Calculated properties

Q: What does HSE06 hybrid DFT give for ZrTi3O8 (space group P2)?
A: The magnetic moment is 0.00 μB/formula unit.

Task: estimate the r2SCAN meta-GGA result for Fe2MnGa (space group F-43m).
Answer: magnetic moment 8.19 μB/formula unit

Task: estimate the r2SCAN+U+rVV10 result for Cu2SiF8 (space group C2/m).
Answer: magnetic moment 0.00 μB/formula unit

Task: estimate the r2SCAN+rVV10 result for BaSn7S8 (space group Cm).
Answer: magnetic moment 0.00 μB/formula unit

Q: What does DFT (PBE) give for RbCuVN2 (space group P-4m2) (remark: another spin order may be lower)?
A: The magnetic moment is 0.97 μB/formula unit.

Task: estimate the optB88-vdW result for NbMoSe2Te2 (space group P3m1).
Answer: magnetic moment 0.05 μB/formula unit

Q: What does HSE06 hybrid DFT give for Sm2Mn3Sb4S12 (space group C2/m) (remark: in its own antiferromagnetic order; 4f moments left out)?
A: The magnetic moment is 0.00 μB/formula unit.

Q: What does r2SCAN meta-GGA give for LaBi2SbO6 (space group P21)?
A: The magnetic moment is 0.00 μB/formula unit.

Task: estimate the r2SCAN+rVV10 result for Tb2OCl3 (space group C2/m) (remark: 4f moments left out).
Answer: magnetic moment 0.00 μB/formula unit

Q: What does r2SCAN meta-GGA give for Sc2Zr2O7 (space group Cmm2)?
A: The magnetic moment is 0.00 μB/formula unit.

Q: What does DFT-LDA give for La5Pb3 (space group P63/mcm)?
A: The magnetic moment is 0.00 μB/formula unit.

Q: What does DFT (PBEsol) give for Ba3SrPd2 (space group P-3m1)?
A: The magnetic moment is 0.00 μB/formula unit.

Q: What does r2SCAN meta-GGA give for Pt2Pd3Ni3 (space group Pmmm) (remark: another spin order may be lower)?
A: The magnetic moment is 4.59 μB/formula unit.

Task: estimate the DFT (PBE) result for MoMnCdAl9 (space group P-6m2) (remark: another spin order may be lower).
Answer: magnetic moment 1.11 μB/formula unit

Task: estimate the r2SCAN meta-GGA result for V6Cr5Co (space group Immm).
Answer: magnetic moment 2.03 μB/formula unit

Task: estimate the r2SCAN meta-GGA result for Y2Fe2CP2 (space group C2/m).
Answer: magnetic moment 0.00 μB/formula unit